First-principles data

Mg4V2O9 in No. 72 / r2SCAN+U / unit-cell volume (Z = 4) 767.4 Å³
GaSc2InN4 in No. 139 / GGA-PBEsol / unit-cell volume 179.0 Å³ / number of formula units Z 2 / volume per atom 11.19 Å³
half-Heusler hafnium nickel stannide / RPBE / unit-cell volume (Z = 4) 235.0 Å³
NbRhAu in I4mm / GGA-PBEsol / unit-cell volume (6 atoms) 96.30 Å³
Mg23OsMo8O48 in No. 1 / HSE06 / unit-cell volume 834.4 Å³ / number of atoms in the cell 80
Ca4ZnO5 in I4 / rigid-ion Morse (force field) / unit-cell volume (Z = 2) 256.9 Å³
PbLaAgSeTe2 in No. 63 / HSE06 / unit-cell volume 723.8 Å³ / number of formula units Z 4
monoclinic AlGaO3 / PET-MAD-S 1.6+D3(BJ) (machine-learned potential) / unit-cell volume 195.3 Å³ / number of atoms in the cell 20
Cd3SSe2 in No. 119 / GGA-PBE / unit-cell volume 342.3 Å³ / number of formula units Z 2 / volume per atom 28.53 Å³
YGeS in No. 129 / r²SCAN / unit-cell volume (6 atoms) 125.6 Å³
TaTiW2 in P2/m / r2SCAN+SOC / unit-cell volume (Z = 1) 65.69 Å³ / volume per atom 16.42 Å³
Zr2Nb2MoAl in No. 63 / GGA-PBEsol / unit-cell volume (Z = 4) 443.0 Å³ / volume per atom 18.46 Å³